First-principles data

Ge2Ir [Pnnm] by LDA => unit cell volume 99.47 Å³, number of atoms in the cell 6
Ga3PdSr2 [Pmm2] by optB88-vdW (remark: doubtful: it relaxed to a cell whose proportions differ from the given one's by over 8%) => unit cell volume 149.4 Å³, number of atoms in the cell 6
Ga2SeS [P-6m2] by PET-OMat-S+D3(BJ) (machine-learned potential) => unit cell volume 183.8 Å³, number of atoms in the cell 8
BeMgP4Si2 [I-4] by LDA => conventional cell volume (16 atoms) 292.5 Å³
Bi4SiGeO10 [Cm] by MACE-MPA-0 (machine-learned potential) => unit cell volume 478.3 Å³, number of formula units Z 2
N6Nb2Ta3Ti [R32] by optB86b-vdW => volume of the unit cell (hexagonal axes, Z = 3) 376.0 Å³
F6KSb [Cmcm] by PBE => volume of the conventional unit cell (32 atoms) 879.0 Å³
NiRuTi2 [P4/mmm] by PBE => unit-cell volume 56.48 Å³, number of formula units Z 1
AlN5Sc4 [Immm] by PET-OMAD-S (machine-learned potential) => unit-cell volume 212.3 Å³, number of formula units Z 2
AgCu3O2 [R-3m] by MACE-MPA-0+D3(BJ) (machine-learned potential) => cell volume V (hexagonal axes, 18 atoms) 250.6 Å³
Ni5Rh4Ru [P3m1] by r2SCAN (remark: doubtful) => unit cell volume 124.2 Å³, number of formula units Z 1, volume per atom 12.42 Å³
HfSi2Ta [Pmmm] by PBE => unit-cell volume 66.81 Å³, number of formula units Z 1, volume per atom 16.70 Å³